crystal & space group & functional & remark & result \\
\hline
V2RuRhAs2 & P-4m2, no. 115 & r2SCAN meta-GGA & - & volume of the conventional unit cell (6 atoms) 95.64 Å³ \\
CrRu2Sn & Fm-3m, no. 225 & r2SCAN meta-GGA & not the ground state & unit cell volume (16 atoms) 237.2 Å³ \\